Within HSE, a tellurium divacancy (VTe–VTe) in cubic ZnTe (remark: v_Te–v_Te can rearrange into a lower defect; v_Te can rearrange into a lower defect) is found to have a binding energy (positive if they attract) (v_Te(+2) + v_Te(+2) → v_Te–v_Te(+4)) of -1.28 eV, a binding energy (positive if they attract) (v_Te(0) + v_Te(+2) → v_Te–v_Te(+2)) of 0.53 eV and a binding energy (positive if they attract) (v_Te(0) + v_Te(0) → v_Te–v_Te(0)) of 0.55 eV. A F–F defect pair (FO–FO) in quartz (SiO2) (P3_221, No. 154) was studied in PBE0, where its binding energy (positive if they attract) (F_O(+1) + F_O(+1) → F_O–F_O(+2)) equals -0.59 eV, its binding energy (positive if they attract) (F_O(-1) + F_O(+1) → F_O–F_O(0)) equals 3.02 eV and its binding energy (positive if they attract) (F_O(-1) + F_O(-1) → F_O–F_O(-2)) equals -0.82 eV. Within HSE, a Si–Si defect pair (SiAl–SiAl) in zinc-blende AlAs is found to have a binding energy (positive if they attract) (Si_Al(+1) + Si_Al(+1) → Si_Al–Si_Al(+2)) of -0.35 eV and a binding energy (positive if they attract) (Si_Al(+1) + Si_Al(+1) + 2 e⁻ → Si_Al–Si_Al(0)) of 0.44 eV. Ca on La's site next to Si on Al's site in rhombohedral LaAlO3 (R-3c) was studied in HSE, where its binding energy (positive if they attract) (Ca_La(0) + Si_Al(+1) → Ca_La–Si_Al(+1)) equals 0.03 eV and its binding energy (positive if they attract) (Ca_La(-1) + Si_Al(+1) → Ca_La–Si_Al(0)) equals 0.15 eV. A Li–N defect pair (Li(i)–N(O)) in wurtzite ZnO was studied in HSE (remark: N_O–Li_i(+4) may not be converged; the host may rearrange around N_O(+3)), where its binding energy (positive if they attract) (N_O(+3) + Li_i(+1) → N_O–Li_i(+4)) equals -1.14 eV. Within r²SCAN, B on Ge's site next to B on Ge's site in zinc-blende SiGe (F-43m) (an ordered alloy) is found to have a binding energy (positive if they attract) (B_Ge(-1) + B_Ge(-1) → B_Ge–B_Ge(-2)) of -0.43 eV. Within HSE, a F–F defect pair (F(i)–F(i)) in monoclinic InGaZnO4 (P2/m, No. 10) (ordered alloy) (remark: F_i can rearrange into a lower defect) is found to have a binding energy (positive if they attract) (Fermi level at the valence band's top) of 1.65 eV, a binding energy (positive if they attract) (Fermi level at mid-gap) of 1.39 eV, a binding energy (positive if they attract) (Fermi level at the conduction band's bottom) of 0.48 eV and a binding energy (positive if they attract) (between neutral defects) of 2.57 eV. A La–La defect pair (LaZr–LaZr) in tetragonal ZrSiO4 (I4_1/amd, No. 141) was studied in HSE, where its binding energy (positive if they attract) (Fermi level at mid-gap) equals -0.26 eV and its binding energy (positive if they attract) (Fermi level at the host's own trapped electron's level) equals -0.26 eV. C on N's site next to O on N's site in wurtzite AlN (P63mc) was studied in PBE0, where its binding energy (positive if they attract) (C_N(+1) + O_N(+1) → C_N–O_N(+2)) equals -0.40 eV, its binding energy (positive if they attract) (C_N(0) + O_N(+1) → C_N–O_N(+1)) equals 0.09 eV, its binding energy (positive if they attract) (C_N(-1) + O_N(+1) → C_N–O_N(0)) equals 0.64 eV and its binding energy (positive if they attract) (C_N(-1) + O_N(-1) → C_N–O_N(-2)) equals -0.21 eV. Within PBE0, an O–Zr defect pair (O(i)–Zr(Hf)) in orthorhombic HfO2 (Pca2_1, No. 29) is found to have a binding energy (positive if they attract) (Zr_Hf(0) + O_i(0) → Zr_Hf–O_i(0)) of 0.03 eV and a binding energy (positive if they attract) (Zr_Hf(0) + O_i(-2) → Zr_Hf–O_i(-2)) of 0.04 eV. Within HSE, Al on B's site next to Al on B's site in h-BN (P63/mmc) is found to have a binding energy (positive if they attract) (Al_B(0) + Al_B(0) + h⁺ → Al_B–Al_B(+1)) of 0.73 eV. Within HSE, a N–F defect pair (NO–FO) in anatase TiO2 (remark: F_O–N_O(+6) has rearranged away from the named sites; F_O–N_O(+6) may not be converged) is found to have a binding energy (positive if they attract) (Fermi level at mid-gap) of -0.17 eV. A Ti–C defect pair (TiSi–CSi) in beta-Si3N4 (P6_3/m, No. 176) was studied in HSE, where its binding energy (positive if they attract) (Fermi level at the valence band's top) equals 0.64 eV, its binding energy (positive if they attract) (Fermi level at mid-gap) equals 0.31 eV and its binding energy (positive if they attract) (between neutral defects) equals 0.31 eV. A vacancy–B defect pair (VSi–BSi) in 4H-SiC (P6_3mc, No. 186) was studied in HSE (remark: B_Si–v_Si(0) can rearrange into a lower defect; B_Si–v_Si can rearrange into a lower defect; v_Si can rearrange into a lower defect), where its binding energy (positive if they attract) (Fermi level at the valence band's top) equals 0.94 eV and its binding energy (positive if they attract) (between neutral defects) equals 0.94 eV. A H–N defect pair (H(i)–N(O)) in m-ZrO2 was studied in r²SCAN (remark: N_O–H_i(+6) may not be converged), where its binding energy (positive if they attract) (N_O(+5) + H_i(+1) → N_O–H_i(+6)) equals -0.59 eV. A Re–N defect pair (ReMo–NS) in molybdenite (MoS2) (P6_3/mmc, No. 194) was studied in HSE (remark: the donor level of Re_Mo is probably too deep), where its binding energy (positive if they attract) (N_S(-1) + Re_Mo(+1) → N_S–Re_Mo(0)) equals 0.53 eV.